compound & space group & theory & result \\
\hline
Ba(PF6)F & No. 2 & r²SCAN & Ba-site V_zz 13.5 ×10²¹ V/m²; EFG asymmetry parameter η at the Ba site 0.90; size of the Ba NMR quadrupolar coupling C_Q 76.9 MHz; highest zero-field quadrupole resonance frequency of the Ba nuclei 43.4 MHz; P-site V_zz -0.167 ×10²¹ V/m²; EFG asymmetry parameter η at the P site 0.34 \\
Mg3PdAg & No. 63 & r²SCAN & Pd-site V_zz -0.50 ×10²¹ V/m²; EFG asymmetry parameter η at the Pd site 0.31; size of the Pd NMR quadrupolar coupling C_Q 8.01 MHz; highest zero-field quadrupole resonance frequency of the Pd nuclei 2.36 MHz; Ag-site V_zz 0.36 ×10²¹ V/m²; EFG asymmetry parameter η at the Ag site 0.29 \\
HfTiGa2 & I41md & r²SCAN & Hf-site V_zz -4.47 ×10²¹ V/m²; EFG asymmetry parameter η at the Hf site 0.02; size of the Hf NMR quadrupolar coupling C_Q 364 MHz; highest zero-field quadrupole resonance frequency of the Hf nuclei 78.1 MHz; Ti-site V_zz -1.63 ×10²¹ V/m²; EFG asymmetry parameter η at the Ti site 0.40 \\
C30H22N2S6 & No. 2 & r2SCAN+rVV10 & N-site V_zz -5.68 ×10²¹ V/m²; EFG asymmetry parameter η at the N site 0.17; size of the N NMR quadrupolar coupling C_Q 2.81 MHz; highest zero-field quadrupole resonance frequency of the N nuclei 2.22 MHz \\